HSE06 predicts that Fe4MnO8Zn in F-43m, No. 216 has a calculated direct band gap of 1.95 eV. r2SCAN+U gives CuNiO6Te in P42nm, No. 102 a calculated direct band gap of 0.30 eV and a calculated fundamental gap including spin–orbit effects of 0.22 eV. HSE06 predicts that CsBiCr2O8 in P-3 has a calculated direct band gap of 3.48 eV, a calculated fundamental gap including spin–orbit effects of 3.02 eV and a calculated SOC-corrected minimum direct gap of 3.28 eV. r2SCAN+rVV10 predicts that Ag5S4Ti in P-1, No. 2 has a calculated direct band gap of 0.23 eV. HSE06 predicts that MgInVO4 in P4122 has a calculated direct band gap of 2.48 eV. HSE06 gives Nd2Te6Tl3Y in C2/m, No. 12 (remark: 4f levels left out) a calculated direct band gap of 1.77 eV, a calculated fundamental gap including spin–orbit effects of 0.84 eV and a calculated SOC-corrected minimum direct gap of 1.59 eV. r2SCAN predicts that RbBiO3 in R-3 has a calculated direct band gap of 1.87 eV. r2SCAN gives Cs2CuF6Pb in Fm-3m, No. 225 a calculated direct band gap of 0.65 eV and a calculated fundamental gap including spin–orbit effects of 0.48 eV. HSE06 gives CdLi2Se4U in P2/m, No. 10 a calculated direct band gap of 2.17 eV. r2SCAN predicts that As2Cs2O16SnTiW2 in P1, No. 1 has a calculated direct band gap of 3.40 eV. r2SCAN+U predicts that AlCu4LiO8 in F-43m, No. 216 has a calculated direct band gap of 1.45 eV. HSE06 gives PdTeSe3 in P-1 a calculated direct band gap of 0.58 eV, a calculated fundamental gap including spin–orbit effects of 0.58 eV and a calculated SOC-corrected minimum direct gap of 0.58 eV. HSE06 predicts that CaCl5FeTl in C2/c, No. 15 has a calculated direct band gap of 3.74 eV and a calculated fundamental gap including spin–orbit effects of 3.67 eV. HSE06 gives CHF2KO4S2 in P21/c a calculated direct band gap of 6.71 eV and a calculated fundamental gap including spin–orbit effects of 6.69 eV. r2SCAN+U gives CoLaO3 in C2/c, No. 15 a calculated direct band gap of 2.53 eV. Experiment gives CoLaO3 (perovskite, R-3c) a band gap of 0.5 eV (low-spin state, t2g to eg gap). r2SCAN gives BaF8Pu2 in P-1, No. 2 a calculated direct band gap of 0.78 eV and a calculated fundamental gap including spin–orbit effects of 0.64 eV. HSE06 predicts that cubic NpO7P2 has a calculated direct band gap of 3.86 eV. HSE06 predicts that Be4P6S18 in C2/m, No. 12 has a calculated direct band gap of 2.79 eV and a calculated fundamental gap including spin–orbit effects of 2.75 eV. HSE06 gives AlS5ScZn2 in R3m, No. 160 a calculated direct band gap of 3.11 eV. HSE06 gives spinel MgIn2O4 in Fd-3m a calculated direct band gap of 3.54 eV and a calculated fundamental gap including spin–orbit effects of 3.54 eV. HSE06 gives C6H18HgMnN4Sb2Se5 in P-1, No. 2 a calculated direct band gap of 2.15 eV and a calculated fundamental gap including spin–orbit effects of 2.11 eV. HSE06 predicts that Fe6GdO34P8Rb7 in P-1, No. 2 has a calculated direct band gap of 3.71 eV. HSE06 predicts that AsKO8P2 in P-3, No. 147 has a calculated direct band gap of 5.65 eV and a calculated fundamental gap including spin–orbit effects of 5.48 eV. HSE06 gives BrLaO7Pb6 in Cmcm, No. 63 a calculated direct band gap of 2.96 eV, a calculated fundamental gap including spin–orbit effects of 2.57 eV and a calculated SOC-corrected minimum direct gap of 2.83 eV.